{"compound": "Al2O3", "space_group": "R-3c", "system": "As migration by the interstitial mechanism, corundum, charge -1", "method": "r²SCAN", "Em (3D) [eV]": 1.33}
{"compound": "SrTiO3", "space_group": "I4/mcm", "system": "Cu migration by the interstitial mechanism, tetragonal, charge +2, unpaired electrons: 1", "method": "HSE", "Em (3D) [eV]": 1.92}
{"compound": "HfO2", "system": "Mg_i migration, polar orthorhombic, +2 charge state", "method": "CCSD(T) embedded in RPA+", "remark": "this method missed its lab check", "ΔEm ([0 0 1] direction) [eV]": 2.34}
{"compound": "InP", "system": "gallium–vacancy pair moving on the indium sublattice, zinc-blende, -3 charge state", "method": "HSE", "remark": "this method missed its lab check", "Em (3D) [eV]": 2.33}
{"compound": "ZnSe", "space_group": "F-43m", "system": "Sb_i migration, zinc-blende, +1 charge state", "method": "HSE", "Em (3D) [eV]": 0.65}
{"compound": "GaAs", "system": "Ar_i migration, zinc-blende, neutral", "method": "RPA+ on HSE06's orbitals", "Em (3D) [eV]": 1.05}
{"compound": "Ba3BiO", "space_group": "Pm-3m", "system": "O_i migration, path: the easiest", "method": "r²SCAN+rVV10 on a learned potential's paths", "migration energy ΔEm [eV]": 0.66}
{"compound": "LiTaO3", "system": "O migration by the vacancy mechanism, rhombohedral, charge +2", "method": "CCSD(T) embedded in RPA+", "remark": "not checked against measurements", "migration barrier for the third-shortest hop (2.83 Å) [eV]": 0.98}